DFT (r2SCAN) gives a BiNi6Y12(110) slab in Im-3 an adsorption energy of H2O by r2SCAN of -1.03 eV, an adsorption energy of NH3 by r2SCAN of -0.98 eV and an adsorption energy of H2O less that of NH3 by r2SCAN of -0.052 eV.